Simulation summary

V(Ti)× in orthorhombic BaTiO₃ (Ti-rich) was studied in DFT (r2SCAN), where its formation energy of the unrelaxed defect equals 17.04 eV and its change in total magnetization equals 2 μ_B.